Zr2Ti3VN8 (Cm) / PET-OMat-S (machine-learned potential) / unit cell volume (28 atoms): 290.1 Å³
C7H6CuIN4 (P-1) / r²SCAN+rVV10 / cell volume (Z = 2): 437.0 Å³
AgSn2 (Fm-3m) / PET-OMat-S (machine-learned potential) / conventional cell volume (12 atoms): 313.4 Å³
CaMg6Y (P4/mmm) / PET-MAD-S 1.6 (machine-learned potential) / unit-cell volume (8 atoms): 210.4 Å³ / volume per atom: 26.30 Å³
HfZrO4 (Pmmn) / PBEsol / unit cell volume (12 atoms): 132.2 Å³ / volume per atom: 11.02 Å³
Sm(OH)S·2H2O (Cm) / vdW-DF-cx / unit cell volume (Z = 2): 225.4 Å³
Na2Au (I4/mcm) / LDA / cell volume V: 278.1 Å³ / number of atoms in the cell: 12
skippenite (Bi2Se2Te) (R-3m) / r²SCAN+D3(BJ) / conventional cell volume (hexagonal axes, 15 atoms): 462.5 Å³